Calculated properties

compound & space group & functional & melting point by a universal potential [K] & heat of fusion by a universal potential [kJ/mol] & change of volume on melting by a universal potential [%] \\
\hline
La2Ir2In & C2/c & PET-MAD, by thermodynamic integration & 1225 & 83.0 & 5.1 \\